r2SCAN+U predicts that Ti₂AsF (R3̄m, #166) has a conventional cell volume (hexagonal axes) of 274.6 Å³ and a number of formula units Z of 3.

MACE-MPA-0 (a learned potential that was trained on PBE), at its own relaxed structure and not DFT's predicts that C15 Co₂Nb has a volume of the unit cell of 306.2 Å³ and a number of atoms in the cell of 24.